Computed values

La2CuInSe4 (space group Cmcm) was studied in r2SCAN+rVV10, where its energy above hull equals 115 meV/atom, its cohesive energy equals 4.78 eV/atom and its density equals 5.70 g/cm³.

the rubidium cerium actinium oxide Rb3CeAc2O6 (space group C2/m, no. 12) was studied in r2SCAN+U, where its calculated least direct gap equals 1.05 eV and its calculated band gap with spin-orbit coupling equals 1.02 eV.

KLaPuCl6 (space group P-31c) was studied in r2SCAN+U, where its site moments (La) equals 0.06 μB and its site moments (Pu) equals 5.43 μB.

Within r2SCAN, the lanthanum cobalt palladium arsenide La2Co3PdAs4 (space group P-4m2, no. 115) is found to have a formation energy of -0.8 eV per atom.

the thallium vanadium chloride TlVCl3 (space group P63/mmc, no. 194) was studied in r2SCAN+U+rVV10, where its nearest neighbours (V–Cl) equals 2.47 Å and its nearest neighbours (Tl–Cl) equals 3.44 Å.

the rubidium thallium indium bromide Rb2TlInBr4 (space group P2/m, no. 10) was studied in HSE06, where its calculated band gap equals 3.4 eV.

ScZr2Nb2Mn4Fe4Al2 (space group I-4, no. 82) was studied in r2SCAN (remark: the magnetic order is undecided), where its largest atomic moment equals 3.04 μB, its magnetisation equals 0.03 T, its size of the spin polarisation at Fermi level equals 2 % and its lead of parallel spins over the best other order equals -10.7 meV per magnetic atom.

Within HSE06, the titanium rhodium arsenide Ti3Rh4As4 (space group Pm, no. 6) is found to have a calculated band gap of 0.0 eV.

Rh3Pt2 (space group R-3m) was studied in r2SCAN, where its calculated band gap equals 0.0 eV.

melilite-type Nd2Be2SiO7 was studied in r2SCAN, where its static dielectric constant equals 10.

Within r2SCAN+rVV10, LiBa2N (space group P42/nmc) is found to have an energy above hull of 37 meV/atom, a cohesive energy of 3.16 eV/atom and a density of 3.79 g/cm³.

Within HSE06 without spin-orbit coupling, at 300 K, Bi3SbO7 (space group P-1, no. 2) (carriers: electrons) is found to have a density-of-states mass of the electrons in HSE06 without spin-orbit coupling of 1.33 mₑ.

A Mn-on-Hf substitution (MnHf) in Hf3O3N2 (space group Cm, no. 8) (2a site, fractional coordinates 0.05, 0, 0.68, growth limit where the defect forms most readily) was studied in r2SCAN with HSE06 band edges, where its formation energy with Fermi level at valence band top (charge -3) equals 12.10 eV.

The N vacancy (VN) in YSi3N5 (space group P212121, no. 19) (Wyckoff site 4a, x = 0.18, y = 0.7, z = 0.7) was studied in r2SCAN with HSE06 band edges (remark: further charges may be stable), where its zero phonon line (electron capture at charge +3) equals 3.47 eV, its relaxation energy (electron capture at charge +3) equals 1.95 eV, its mean phonon energy (electron capture at charge +3) equals 52 meV, its lower bound on the Huang Rhys factor (electron capture at charge +3) equals 37.3, its classical barrier to nonradiative capture (electron capture at charge +3) equals 0.30 eV and its emission peak if radiative (electron capture at charge +3) equals 1.52 eV.

intermetallic Pd4Pt5Al4 (space group I4/m, no. 87) was studied in r2SCAN, where its unscreened plasma energy of free electrons equals 4.01 eV, its least unscreened plasma energy over polarisations equals 3.58 eV, its lowest plasmon equals 18.95 eV, its plasmonic quality −ε1/ε2 at 633 nm equals 0.33, its sunlight absorbed by an opaque piece equals 37 % and its daylight through a 10 nm film equals 24 %.

Within r2SCAN, Pd4Pt3Zn2 (space group C2/m) is found to have a bulk modulus of 198 GPa.

Within r2SCAN, the lithium barium silver sulfide LiBaAgS2 (space group Cmme, no. 67) is found to have a volume of 23 Å³ per atom.

Within r2SCAN, Hf2N2S (space group P63/mmc, no. 194) (300 K) is found to have a frequency below which heat is carried in 100 nm grains (50%) of 101 cm-1 and a frequency below which heat is carried in 100 nm grains (90%) of 209 cm-1.

Within r2SCAN, intermetallic Sc11Ir4 (space group Fm-3m, no. 225) is found to have a shear modulus of 36.3 GPa, a Young's modulus of 97.8 GPa, a Poisson ratio of 0.35, a density of 7.05 g/cm³, a hydrostatic bulk modulus of 107 GPa and a universal anisotropy index of 0.30.

Within r2SCAN shifted to the HSE06 gap, Zn2AsCl (space group I-42d, no. 122) is found to have a refractive index at 589 nm (across c) of 2.58 and a refractive index at 589 nm (along c) of 2.74.

Within r2SCAN+rVV10, BiSbTe3 (space group P2/m, no. 10) is found to have a density of 6.97 g/cm³, an energy above competing phases of 0 meV/atom and a cohesive energy of 2.77 eV/atom.

the cerium ruthenium boride CeRu4B4 (space group I41/acd, no. 142) was studied in r2SCAN, where its field gradient Vzz (Ru) equals -5.05 ×10²¹ V/m², its field gradient's asymmetry (Ru) equals 0.84, its quadrupole coupling size (Ru) equals 56.1 MHz, its highest NQR line (Ru) equals 15.2 MHz, its field gradient Vzz (B) equals 0.41 ×10²¹ V/m² and its field gradient's asymmetry (B) equals 0.61.

the potassium rhodium oxide KRhO2 (space group P63/mmc, no. 194) was studied in HSE06, where its calculated least direct gap equals 3.49 eV and its calculated band gap with spin-orbit coupling equals 3.23 eV.

An O–Mg defect pair (OAs–MgGa) in gallium arsenide GaAs was studied in r2SCAN, where its binding energy (positive if they attract) (Mg_Ga(-1) + O_As(+1) → Mg_Ga–O_As(0)) equals 1.35 eV and its binding energy (positive if they attract) (Mg_Ga(-1) + O_As(0) → Mg_Ga–O_As(-1)) equals 1.16 eV.

Within r2SCAN+rVV10, Ba2Sc2Sb2S (space group I4/mmm) is found to have a permittivity at 633 nm (ε1) of 7.5 and a permittivity at 633 nm (ε2) of 8.3.

Within r2SCAN+U, the sodium scandium uranium oxide NaSc2UO6 (space group R3, no. 146) is found to have an energy above hull of 78 meV/atom and a density of 5.70 g/cm³.

intermetallic Co3Al4 (space group I4/mmm, no. 139) was studied in HSE06, where its volume equals 13 Å³ per atom.

amorphous Si27As20Te53 (at.%) was studied in r2SCAN+rVV10 (remark: a learned potential made the glass; this method failed its lab check; its conductivities tend to be low), where its Allen-Feldman thermal conductivity (100 K) equals 0.106 W/(m K), its Allen-Feldman thermal conductivity (150 K) equals 0.112 W/(m K), its Allen-Feldman thermal conductivity (200 K) equals 0.114 W/(m K), its Allen-Feldman thermal conductivity (250 K) equals 0.116 W/(m K), its Allen-Feldman thermal conductivity (400 K) equals 0.118 W/(m K) and its Allen-Feldman thermal conductivity (500 K) equals 0.118 W/(m K).

Within LDA, intermetallic CoNiPt2 (space group P-6m2, no. 187) is found to have a density of states within about 0.2 eV of the Fermi level of 1.328 states/eV per atom, a spin polarisation near the Fermi level of -69.57 % and a largest spin moment on one atom of 1.874 μB.

NH4V(NH3)O(PO4) (space group P21, no. 4) was studied in r2SCAN+U+rVV10 and HSE06 (remark: signs depend on the cell's orientation), where its piezoelectric stress coefficient (e14) equals 0.06 C/m², its piezoelectric stress coefficient (e16) equals -0.17 C/m², its piezoelectric stress coefficient (e21) equals -0.26 C/m², its piezoelectric stress coefficient (e22) equals -0.15 C/m², its piezoelectric stress coefficient (e23) equals -0.13 C/m² and its piezoelectric stress coefficient (e25) equals 0.00 C/m².

Within r2SCAN, the (20-1) surface of Cu2ZnGeTeS3 (space group Cm) (ending in Cu2TeS over Zn, from the bulk band edges) is found to have a surface ionization energy of 5.2 eV.

the scandium cobalt silicide ScCoSi (space group Pnma, no. 62) was studied in r2SCAN, where its formation energy equals -0.8 eV per atom.